Computed values

formula & symmetry & case & functional & remark & result & lab value \\
\hline
γ-In2Se3 & P61 & temperature: 300 & DFT-PBEsol & - & lattice thermal conductivity along the most conductive direction at 300 K from the Boltzmann transport equation with PBEsol 1.09 W/(m K); average lattice thermal conductivity of the isotopically pure crystal at 300 K (BTE, PBEsol) 1.10 W/(m K); proportion of heat-carrying phonon scattering caused by 4-phonon interactions at 300 K (Peierls-Boltzmann equation, DFT-PBEsol) 10.0 %; phonon mean free path at 50% cumulative lattice thermal conductivity at 300 K (BTE, PBEsol) 57.5 nm; κ$_L$ along a at 300 K (PBEsol, phonon BTE) 1.09 W/(m K); κ$_L$ along b at 300 K (BTE, PBEsol) 1.09 W/(m K) & In2Se3 (β, R-3m): thermal conductivity = 60 W/(m K) (in the basal plane, 35 nm thick layer, micro-Raman with FEA) \\
tetragonal NdGaSb$_2$ & No. 122 & temperature: 300 & DFT-PBEsol & without scattering by electrons; metallic, and in good metals electrons carry most of the heat; the lattice part leaves out scattering by electrons, so may be too high & lattice thermal conductivity along the most conductive direction at 300 K from the Boltzmann transport equation with PBEsol 3.67 W/(m K); average lattice thermal conductivity of the isotopically pure crystal at 300 K (BTE, PBEsol) 2.94 W/(m K); κ$_L$ along a at 300 K (PBEsol, phonon BTE) 3.67 W/(m K); κ$_L$ along b at 300 K (BTE, PBEsol) 3.67 W/(m K); c-axis lattice thermal conductivity at 300 K (BTE, PBEsol) 1.41 W/(m K) & - \\